Simulation summary

When AgTa₄S₈ [Pm, No. 6] is calculated with r2SCAN+rVV10, the cell volume is 254.3 Å³ and the number of formula units Z is 1.
We ran rev-vdW-DF2 on NbTi₃Se₆Te₂ [P3m1, No. 156] and found that its cell volume (12 atoms) is 279.2 Å³ and its volume per atom is 23.27 Å³.
We ran r2SCAN+rVV10 on Nb₃N₂ [Immm, No. 71] and found that its cell volume is 122.9 Å³ and its number of formula units Z is 2.
When thallium arsenic selenide [R3m, No. 160] is calculated with r2SCAN, the cell volume (hexagonal axes) is 632.9 Å³ and the number of atoms in the cell is 21.
We ran PET-MAD-S 1.6 (machine-learned potential) on RbCl₂F [Cm, No. 8] and found that its cell volume is 249.9 Å³, its number of formula units Z is 2 and its volume per atom is 31.24 Å³.
When HfZrTa₂N₂ [Imma, No. 74] is calculated with r2SCAN+SOC, the cell volume is 342.4 Å³, the number of atoms in the cell is 24 and the volume per atom is 14.27 Å³.
We ran PBE on Nb3IrCo4B2 [P4/mbm] and found that its cell volume is 243.4 Å³ and its number of atoms in the cell is 20.
We ran r2SCAN+rVV10 on MgCd2PI3 [Pm] and found that its cell volume is 246.0 Å³ and its number of atoms in the cell is 7.
We ran PBE on LiC₂ [P6/mmm, No. 191] and found that its cell volume is 20.34 Å³ and its number of atoms in the cell is 3.
When molybdenum mononitride [Pnma, No. 62] is calculated with rev-vdW-DF2, the cell volume (8 atoms) is 80.03 Å³.
When C₁₀H₆Cl₂O₂ [P2₁2₁2₁, No. 19] is calculated with r2SCAN+rVV10, the cell volume (80 atoms) is 852.0 Å³.
When BaSr₇Si₁₆ [Pm, No. 6] is calculated with r2SCAN, the cell volume (24 atoms) is 634.4 Å³.